[DFT-r2SCAN] Pt2Si [I4/mmm, tetragonal]: unit cell volume (Z = 2) = 92.64 Å³
[PET-MAD-S 1.6 (machine-learned potential)] LaP2Pt2Sr [P-3m1, trigonal]: unit cell volume (Z = 1) = 130.4 Å³
[r²SCAN+U] F6HfMn [Fm-3m, cubic]: unit cell volume = 556.5 Å³, number of atoms in the cell = 32
[HISS] Ru6GeSi2 [P-62m]: unit cell volume (9 atoms) = 119.3 Å³
[r²SCAN-L] Ca3IrO6 [Fm-3m, cubic]: unit cell volume = 540.4 Å³, number of formula units Z = 4, volume per atom = 13.51 Å³
[SevenNet-l3i5 (machine-learned potential)] CoFe4 [I4/m, tetragonal]: unit cell volume (10 atoms) = 117.4 Å³, volume per atom = 11.74 Å³
[r²SCAN+U+rVV10] Cl6FeK3Na [R-3c, rhombohedral]: unit cell volume (hexagonal axes, Z = 6) = 1674 Å³
[PBE+D3(BJ)] LiBiCl4 [C2/m]: unit cell volume = 306.0 Å³, number of atoms in the cell = 12, volume per atom = 25.50 Å³
[EAM (force field)] AlCu4 [R-3m, rhombohedral]: unit cell volume (hexagonal axes, 15 atoms) = 185.8 Å³, volume per atom = 12.39 Å³
[DFT (LDA)] CH4 [I-43m, cubic]: unit cell volume = 74.73 Å³, number of formula units Z = 2, volume per atom = 7.473 Å³
[DFT-HSE06] CsH5KP [Cm, monoclinic]: unit cell volume (16 atoms) = 331.1 Å³
[DFT-PBEsol] Tl2Sr3Pb2F12 [C2/m]: unit cell volume = 699.2 Å³, number of atoms in the cell = 38, volume per atom = 18.40 Å³
[SevenNet-l3i5 (machine-learned potential)] Zr2As [I4/mmm]: unit cell volume (Z = 4) = 238.3 Å³
[DFT-PBEsol] HgSTeZn [P4/mmm, tetragonal]: unit cell volume (4 atoms) = 88.35 Å³
[GFN1-xTB (tight binding)] Al3AsBP3 [Pm, monoclinic]: unit cell volume = 152.4 Å³, number of atoms in the cell = 8
[DFT-PBEsol] ZrVC2 [R-3m]: unit cell volume (hexagonal axes) = 127.6 Å³, number of formula units Z = 3, volume per atom = 10.63 Å³
[PET-OMAD-S (machine-learned potential)] As4In8NP3 [R3m, rhombohedral]: unit cell volume (hexagonal axes) = 1217 Å³, number of formula units Z = 3
[DFT-PBE] rock-salt TiC [Fm-3m]: unit cell volume = 81.42 Å³, number of formula units Z = 4
[PET-OMat-S (machine-learned potential)] cristobalite-type GeO2 [P4_12_12, tetragonal]: unit cell volume (12 atoms) = 188.9 Å³
[DFT-PBEsol] MgO4Zn3 [P3m1, trigonal]: unit cell volume = 94.84 Å³, number of formula units Z = 1
[DFT-PBE] GeNiRuSi [Pm, monoclinic]: unit cell volume = 109.4 Å³, number of formula units Z = 2
[DFT-r2SCAN] Ac4F13K [I-4, tetragonal]: unit cell volume = 560.5 Å³, number of formula units Z = 2
[PET-OMat-S+D3(BJ) (machine-learned potential)] S2Te [R-3m, rhombohedral]: unit cell volume (hexagonal axes) = 220.4 Å³, number of atoms in the cell = 9
[DFT-HSE06] Ba8O24Sb4Zr3 [I4/mmm, tetragonal]: unit cell volume (78 atoms) = 1134 Å³, volume per atom = 14.54 Å³
[MACE-MPA-0 (machine-learned potential)] BO3PS [P1, triclinic]: unit cell volume = 79.84 Å³, number of atoms in the cell = 6
[DFT-r2SCAN] HfPd [P4/nmm, tetragonal]: unit cell volume = 72.66 Å³, number of formula units Z = 2
[MS0] Hg2Mg2SeTe3 [Fmm2, orthorhombic]: unit cell volume = 1037 Å³, number of formula units Z = 4, volume per atom = 32.39 Å³
[DFT-PBE] rock-salt AgF [Fm-3m]: unit cell volume (Z = 4) = 126.4 Å³, volume per atom = 15.81 Å³
[DFT-PBE] AlK2LiSb2 [P-4m2, tetragonal]: unit cell volume (Z = 1) = 179.2 Å³, volume per atom = 29.86 Å³
[rVV10] Al5BN6 [P-62m, hexagonal]: unit cell volume = 151.2 Å³, number of formula units Z = 1
[SevenNet-0 (machine-learned potential)] InLu2Ni2 [P4/mbm, tetragonal]: unit cell volume (10 atoms) = 189.7 Å³
[DFT-PBEsol] AsGaIn7Sb7 [Cm, monoclinic]: unit cell volume = 1055 Å³, number of atoms in the cell = 32